DFT results

According to r²SCAN, Mg2IrAg [P4/mmm] has an absorption of a small sphere in water (400 to 700 nm) of 21 μm²/μm³ and an absorption of a small sphere in water (700 to 1350 nm) of 4.8 μm²/μm³.
According to r²SCAN, CaAg4 [I4/m] has an absorption of a small sphere in water (400 to 700 nm) of 35 μm²/μm³ and an absorption of a small sphere in water (700 to 1350 nm) of 4.1 μm²/μm³.
At the r²SCAN level, BaMg6Sn6 [Immm] shows an absorption of a small sphere in water (400 to 700 nm) of 11 μm²/μm³ and an absorption of a small sphere in water (700 to 1350 nm) of 3.8 μm²/μm³.
According to r²SCAN, ThPSe [P4/nmm] has an absorption of a small sphere in water (400 to 700 nm) of 9.5 μm²/μm³ and an absorption of a small sphere in water (700 to 1350 nm) of 14 μm²/μm³.
According to r²SCAN, Fe3Ni [P4/mmm] has an absorption of a small sphere in water (400 to 700 nm) of 16 μm²/μm³ and an absorption of a small sphere in water (700 to 1350 nm) of 4.6 μm²/μm³.
According to r²SCAN, Mg2TiZn3 [P4/mmm] has an absorption of a small sphere in water (400 to 700 nm) of 12 μm²/μm³ and an absorption of a small sphere in water (700 to 1350 nm) of 3.8 μm²/μm³.
At the r²SCAN level, TaRh6In5 [Cmmm] shows an absorption of a small sphere in water (400 to 700 nm) of 13 μm²/μm³ and an absorption of a small sphere in water (700 to 1350 nm) of 4.9 μm²/μm³.
According to r²SCAN, Ba2MgAu4Si3 [P-4m2] has an absorption of a small sphere in water (400 to 700 nm) of 19 μm²/μm³ and an absorption of a small sphere in water (700 to 1350 nm) of 7.5 μm²/μm³.
At the r²SCAN level, Cu2AuAlSe4 [I-42m] shows an absorption of a small sphere in water (400 to 700 nm) of 6.6 μm²/μm³ and an absorption of a small sphere in water (700 to 1350 nm) of 32 μm²/μm³.
According to r²SCAN, La2RuRh3Sb4 [P-4m2] has an absorption of a small sphere in water (400 to 700 nm) of 18 μm²/μm³ and an absorption of a small sphere in water (700 to 1350 nm) of 6.6 μm²/μm³.
At the r²SCAN+rVV10 level, MnGeON [P4/nmm] shows an absorption of a small sphere in water (400 to 700 nm) of 9.5 μm²/μm³ and an absorption of a small sphere in water (700 to 1350 nm) of 2.7 μm²/μm³.
According to r²SCAN, Ca2Ir2In3 [C2/m] has an absorption of a small sphere in water (400 to 700 nm) of 19 μm²/μm³ and an absorption of a small sphere in water (700 to 1350 nm) of 6.1 μm²/μm³.